Simulation summary

La2FeGeO6 (space group P-1, #2) by r2SCAN+U and HSE06 => vibrational frequency with the highest IR intensity 369 1/cm, IR intensity of the most intense mode 1674 km/mol, total infrared intensity 8637 km/mol, largest ω_LO among the polar modes 688 1/cm
Ce2Ni7 (space group P63/mmc, #194) by r²SCAN => electronic density of states at the Fermi level N(E_F) 1.12 per eV per atom
BaErAgS3 (space group C2/m, #12) by r²SCAN => bulk modulus 62 GPa
ZrAuGa (space group P63mc, #186) by GGA-PBEsol => ΔH_f -0.68 eV/atom
In2(C2O4)(SeO3)2·4H2O(010) surface (space group P-1, #2), terminated by H over O, from the bulk band edges by HSE => surface electron affinity 2.38 eV
ZnGa2SiAs4 (space group I-42m) by r2SCAN + SOC => Seebeck coefficient S of the undoped material at 600 K -507 uV/K, Seebeck coefficient S of the undoped material at 900 K -327 uV/K
CaSn2O3 (space group Pnma) by r2SCAN and r2SCAN+rVV10 => largest ω_LO among the polar modes 712 1/cm
MgPdTeO6 (space group P-31c, #163) by r²SCAN => electron density-of-states effective mass 8.4 m_e, conduction-band effective DOS at 300 K 6.1e+20 cm⁻³, CB1–CB2 separation 0.03 eV, effective mass (holes) 3.4 m_e, density of states effective mass of holes 12 m_e, hole effective density of states (Nv) at 300 K 1.1e+21 cm⁻³
perovskite yttrium scandate, vacancy on the Y sublattice by r2SCAN with HSE06 band edges => unpaired electron count at charge +3 0.00, unpaired electron count at charge +1 0.00, unpaired electron count at charge -1 0.00, unpaired electron count at charge -2 1, unpaired electron count at charge -3 0.00
KN3O4 (space group P21/c) by r²SCAN => K/G 2.15, longitudinal elastic wave velocity (v_l) 3.67 km s⁻¹, shear-wave speed c_s 1.97 km s⁻¹, average sound velocity 2.20 km s⁻¹, θ_D 275 K, κ_L,min 0.75 W m⁻¹ K⁻¹
BaSr2Be6As6 (space group P-31m, #162) by r²SCAN => ΔH_f -0.69 eV/atom
CsPuS2 (space group R-3m, #166) by r2SCAN+rVV10 => volume 30.2 Å3/atom
2H-barium nickelate (space group P63/mmc, #194) by r²SCAN => bulk modulus 99 GPa
BaNi3 (space group R-3m), (11-20) surface, 4.1 Å film by LDA => WF 2.90 eV
ZnCrF5 (space group P21/c) by r2SCAN+U => E_VBM − E_VBM(opposite spin) 1.56 eV, width of the fully spin-polarized energy window above the CBM 1.11 eV
CaB2SiO6 (space group R-3, #148) by r²SCAN (remark: without LO-TO splitting) => maximum zone-center phonon frequency (no LO-TO splitting) 1266 1/cm
monolayer ZrS2 on As(0001) by r2SCAN+rVV10 => unrelaxed work of separation W_sep 0.387 J m⁻², equilibrium interlayer distance d_eq 2.801 Å, WF of the contact 4.292 eV, change in E_vac after adding the 2D layer 1.000 eV
Sc6Pt5Ge (space group P2/m, #10) by r²SCAN => bulk modulus 135 GPa
orthorhombic calcium zirconate(010) surface (space group Pnma, #62), on: cation by r²SCAN => adsorption energy E_ads of CO on a surface metal or metalloid cation -0.42 eV
BiAs2S4 (space group P1, #1) by r2SCAN+rVV10 and r2SCAN (remark: signs depend on the cell's orientation) => piezoelectric stress constant (e11) -0.46 C/m², piezoelectric stress constant (e12) -0.15 C/m², piezoelectric stress constant (e13) 0.10 C/m², piezoelectric stress constant (e14) -0.06 C/m², piezoelectric stress constant (e15) -0.52 C/m², piezoelectric stress constant (e16) -0.29 C/m²
CsSc2Cl7 (space group P21/m, #11) by r2SCAN+rVV10 => number of 5p electrons per cesium atom in filled states 6.0, occupied Cs 5p band center relative to the valence band maximum -5.74 eV, number of 3d electrons per scandium atom in filled states 1.5, number of 3p electrons per chlorine atom in filled states 5.5, occupied Cl 3p band center relative to the valence band maximum -1.46 eV
CsSmSiS4 (space group P212121, #19), N atom occupying a S lattice site, on the 4a site, fractional coordinates 0.11, 0.25, 0.85 by DD-RSH-CAM (remark: 4f levels left out) => (+/0) thermodynamic transition level above the valence band edge 1.46 eV, (+/0) thermodynamic transition level below the conduction band edge 3.22 eV, (0/-) thermodynamic transition level above the valence band edge 1.80 eV, (0/-) thermodynamic transition level below the conduction band edge 2.87 eV
In4Al2P5As (space group P3m1, #156) by HSE => calculated minimum direct band gap 1.573 eV, reciprocal of the direction-averaged inverse hole effective mass 0.278 m_e
Sc6IrRuPt4 (space group C2/m, #12) by PET-OMAD-S (machine-learned potential) => ΔH_f -1.07 eV/atom